DFT results

crystal & symmetry & method & total spin magnetization with SOC [μB per formula unit] \\
\hline
monoclinic Ti$_{3}$WAl & C2/m & DFT (r2SCAN) & 1.04 \\